{"formula": "Nb6C2N", "sg": "P-3m1", "xc": "r2SCAN", "CIELAB lightness L*": 78, "CIELAB red-green coordinate a*": 0.00, "CIE b*": 3, "CIELAB chroma C*": 3}
{"formula": "Cr2MoV2", "sg": "R-3m", "xc": "r2SCAN", "CIELAB lightness L*": 82, "CIELAB red-green coordinate a*": -1, "CIE b*": 2, "CIELAB chroma C*": 2}
{"formula": "Sn3Zn4AuSr2", "sg": "P-4m2", "xc": "r2SCAN", "CIELAB lightness L*": 79, "CIELAB red-green coordinate a*": -1, "CIE b*": -1, "CIELAB chroma C*": 2}
{"formula": "Nb2Se3S", "sg": "P3m1", "xc": "r²SCAN+rVV10", "CIELAB lightness L*": 65, "CIELAB red-green coordinate a*": -1, "CIE b*": -7, "CIELAB chroma C*": 7}
{"formula": "Al2AgCr", "sg": "P4/mmm", "xc": "r2SCAN", "CIELAB lightness L*": 77, "CIELAB red-green coordinate a*": -2, "CIE b*": 1, "CIELAB chroma C*": 3}
{"formula": "CuScP2", "sg": "P4/nmm", "xc": "r2SCAN", "CIELAB lightness L*": 74, "CIELAB red-green coordinate a*": 4, "CIE b*": 0.00, "CIELAB chroma C*": 4}
{"formula": "Mn2MoV3", "sg": "P4/mmm", "xc": "r2SCAN", "CIELAB lightness L*": 80, "CIELAB red-green coordinate a*": 1, "CIE b*": 3, "CIELAB chroma C*": 4}
{"formula": "Sn2GaCa2", "sg": "P4/mbm", "xc": "r2SCAN", "CIELAB lightness L*": 78, "CIELAB red-green coordinate a*": 0.00, "CIE b*": 2, "CIELAB chroma C*": 2}
{"formula": "RhNi2Te6", "sg": "P-31m", "xc": "r²SCAN+rVV10", "CIELAB lightness L*": 82, "CIELAB red-green coordinate a*": 0.00, "CIE b*": 2, "CIELAB chroma C*": 2}
{"formula": "YCuAl2", "sg": "R-3m", "xc": "r2SCAN", "CIELAB lightness L*": 78, "CIELAB red-green coordinate a*": -1, "CIE b*": -1, "CIELAB chroma C*": 1}
{"formula": "TlPt4Sr", "sg": "F-43m", "xc": "r2SCAN", "CIELAB lightness L*": 81, "CIELAB red-green coordinate a*": 2, "CIE b*": 1, "CIELAB chroma C*": 2}
{"formula": "Al6Cu3Sr2", "sg": "P-62m", "xc": "r2SCAN", "CIELAB lightness L*": 80, "CIELAB red-green coordinate a*": 1, "CIE b*": 2, "CIELAB chroma C*": 2}
{"formula": "Rh5Zr2MgB2", "sg": "P4/mbm", "xc": "r2SCAN", "CIELAB lightness L*": 76, "CIELAB red-green coordinate a*": 2, "CIE b*": 5, "CIELAB chroma C*": 5}
{"formula": "Sn2Rh4YLa", "sg": "P-6m2", "xc": "r2SCAN", "CIELAB lightness L*": 79, "CIELAB red-green coordinate a*": -3, "CIE b*": 6, "CIELAB chroma C*": 7}
{"formula": "InAuBa", "sg": "P-6m2", "xc": "r2SCAN", "CIELAB lightness L*": 80, "CIELAB red-green coordinate a*": -5, "CIE b*": 10, "CIELAB chroma C*": 11}
{"formula": "Cu3PdTi8", "sg": "P4/mmm", "xc": "r2SCAN", "CIELAB lightness L*": 83, "CIELAB red-green coordinate a*": -3, "CIE b*": 5, "CIELAB chroma C*": 5}